{"formula": "CdZn4Se4S", "sg": "Imm2", "case": "Al_Zn, crystallographic site 4d, (x, y, z) = (0, 0.4, 0.02)", "xc": "DD-RSH-CAM", "(0/+) charge transition level above the VBM [eV]": 2.88, "(0/+) charge transition level below the CBM [eV]": 0.02}